First-principles data

Sn3SbTe2 (Pnma) / r2SCAN+rVV10 / unit cell volume (Z = 4): 727.4 Å³ / volume per atom: 30.31 Å³
Ga2Al2AsBi3 (P3m1) / DFT-r2SCAN / unit cell volume (8 atoms): 238.2 Å³
L12 TiCo3 (Pm-3m) / MS-B86bl (remark: doubtful) / unit cell volume (4 atoms): 46.22 Å³
VCrMo2N4 (P-3m1) / DFT-PBE (remark: doubtful) / unit cell volume (8 atoms): 74.18 Å³